defect chalcopyrite zinc gallium telluride(110) surface
functional: the study of adsorption in HSE06+D4 (starting from r2SCAN+rVV10's structures)
ΔE_O* (HSE06+D4): 1.17 eV
ΔE_S* (HSE06+D4): 0.24 eV
difference in adsorption energies ΔE_ads(O) − ΔE_ads(S) from D4-corrected HSE06: 0.93 eV